Computed values

DFT-LDA gives a nanosheet of SSeSn in P3m1 (1 layer) a cleavage energy of 0.19 J/m2.